Q: What does DFT (r2SCAN) give for YNiSi in Pnma (at 300 K) (remark: metallic, and in good metals electrons carry most of the heat; the lattice part leaves out scattering by electrons, so may be too high)?
A: The electronic thermal conductivity by Wiedemann Franz at 300 K is 17 W/(m K), the lattice thermal conductivity is 4.4 W/(m K), the isotopically pure lattice thermal conductivity is 4.4 W/(m K), the lattice thermal conductivity in 100 nm grains is 3.0 W/(m K), the lattice thermal diffusivity is 1.9 mm²/s, the isochoric heat capacity is 2.26 MJ/(m³ K) and the heat capacity weighted anharmonic linewidth percent of frequency is 2.1.

Task: estimate the r²SCAN+rVV10 result for CrPSe3 in Pnma.
Answer: electron density of states mass 0.70 m_e, effective density of conduction states at 300 K 1.5e+19 per cm³, distance to the next conduction band of its spin 0.00 eV, distance to the conduction bottom of the other spin 0.04 eV, hole mass 0.96 m_e and hole density of states mass 0.89 m_e